formula & space group & method & result \\
\hline
HfHSBr & No. 160 & r2SCAN+rVV10 & cell volume (hexagonal axes, Z = 3) 212.2 Å³; volume per atom 17.68 Å³ \\
Zr$_{2}$PdAuCu$_{2}$In$_{2}$ & No. 115 & AM05 & cell volume 137.1 Å³; number of formula units Z 1 \\
CoRh & P-6m2 & GGA-PBE & cell volume 25.67 Å³; number of atoms in the cell 2 \\
Rb$_{4}$HgP$_{2}$ & No. 166 & PBEsol+D3(BJ) & cell volume (hexagonal axes) 757.2 Å³; number of atoms in the cell 21 \\
Mo$_{3}$Ru$_{2}$Cu$_{3}$ & No. 155 & MACE-MPA-0 (machine-learned potential) & cell volume (hexagonal axes) 338.5 Å³; number of atoms in the cell 24 \\
ZrAuGaSn & No. 2 & HSE & cell volume 76.89 Å³; number of atoms in the cell 4 \\
Au3Pd2Cu2Al2 & P3m1 & GGA-PBEsol & cell volume (Z = 1) 133.4 Å³ \\
Na$_{2}$LaNdO$_{4}$ & No. 119 & GGA-PBEsol & cell volume (16 atoms) 247.3 Å³; volume per atom 15.45 Å³ \\